Calculations on tetragonal Ba3Hf2O5S2 (I4/mmm) with r²SCAN yield a S_vib(50 K) of 32 J/(mol K), a S_vib(100 K) of 107 J/(mol K), a S_vib(200 K) of 240 J/(mol K), a S_vib(298 K) of 338 J/(mol K), a S_vib(600 K) of 533 J/(mol K) and a S_vib(1000 K) of 682 J/(mol K).
Calculations on cubic Bi12NbO20 (I23) with r²SCAN yield a S_vib(50 K) of 145 J/(mol K), a S_vib(100 K) of 363 J/(mol K), a S_vib(200 K) of 713 J/(mol K), a S_vib(298 K) of 974 J/(mol K), a S_vib(600 K) of 1498 J/(mol K) and a S_vib(1000 K) of 1907 J/(mol K).